Calculated properties

Compound  Space group  Method  Computed energy band gap [eV]
Ba3CrO5  #140  PBE  0.75